DFT results

ZnGaON (Pmc21); r2SCAN; field gradient Vzz (Zn) 7.78 ×10²¹ V/m²; field gradient's asymmetry (Zn) 0.98; quadrupole coupling size (Zn) 23.0 MHz; highest NQR line (Zn) 6.09 MHz; field gradient Vzz (Ga) -10.7 ×10²¹ V/m²; field gradient's asymmetry (Ga) 0.41
orthorhombic ScIrGa4 (Cmcm); r2SCAN; field gradient Vzz (Sc) 3.26 ×10²¹ V/m²; field gradient's asymmetry (Sc) 0.49; quadrupole coupling size (Sc) 17.3 MHz; highest NQR line (Sc) 3.62 MHz
monoclinic RbMgAsS3 (P21/m); r²SCAN+rVV10; field gradient Vzz (Rb) -4.29 ×10²¹ V/m²; field gradient's asymmetry (Rb) 0.16; quadrupole coupling size (Rb) 13.9 MHz; highest NQR line (Rb) 6.96 MHz; field gradient Vzz (As) -16.4 ×10²¹ V/m²; field gradient's asymmetry (As) 0.05
monoclinic CrV3O9 (C2/c); r²SCAN+U; field gradient Vzz (Cr) -0.99 ×10²¹ V/m²; field gradient's asymmetry (Cr) 0.74; quadrupole coupling size (Cr) 3.60 MHz; highest NQR line (Cr) 1.96 MHz
Cs4Pa3Si4O17 (C2/m); r2SCAN; field gradient Vzz (Si) 1.98 ×10²¹ V/m²; field gradient's asymmetry (Si) 0.22
hexagonal Ba3NdRu2O9 (P63/m); r2SCAN; field gradient Vzz (Ru) -9.85 ×10²¹ V/m²; field gradient's asymmetry (Ru) 0.07; quadrupole coupling size (Ru) 110 MHz; highest NQR line (Ru) 32.8 MHz
hexagonal Ti5P3O (P63/mcm); r2SCAN; field gradient Vzz (P) 4.85 ×10²¹ V/m²; field gradient's asymmetry (P) 0.34; field gradient Vzz (O) -0.92 ×10²¹ V/m²; field gradient's asymmetry (O) 0.00; quadrupole coupling size (O) 0.569 MHz; highest NQR line (O) 0.171 MHz
tetragonal Mg4Ag5Al (P4/mmm); r2SCAN; field gradient Vzz (Al) -0.59 ×10²¹ V/m²; field gradient's asymmetry (Al) 0.00; quadrupole coupling size (Al) 2.08 MHz; highest NQR line (Al) 0.625 MHz